Calculated properties

Rh2Ca3Si4 (space group C2/m) by DFT-r2SCAN => unscreened Drude plasma energy 3.24 eV, lowest bare plasma energy over all polarisations 1.88 eV, ħω of the lowest plasmon 15.22 eV, fraction of incident sunlight absorbed by an opaque specimen 50 %, T_lum (film thickness 10 nm) 34 %, spectral extent of optical hyperbolicity 0.00 eV
Fr9SbP2 (space group Immm) by DFT-r2SCAN => computed lowest direct bandgap 0.690 eV